Q: What does r2SCAN0 give for CuF6Rb (R-3, #148) (in the RbAuF6 lattice)?
A: The calculated minimum direct band gap is 3.730 eV.

Task: estimate the hybrid DFT (HSE06) result for a thin (010)-oriented layer of calcium zirconium trioxide (~10 Å thick, indexed on the ordered crystal's axes, outermost Ca replaced by Mg).
Answer: calculated minimum direct band gap 4.124 eV